GdYbS3 (Cmcm, No. 63) was studied in r²SCAN, where its cell volume equals 451.8 Å³ and its number of formula units Z equals 4.

Within PET-OMat-S (machine-learned potential), Pt3Au6ZnHg2 (Cmm2, No. 35) is found to have a cell volume (Z = 2) of 423.8 Å³.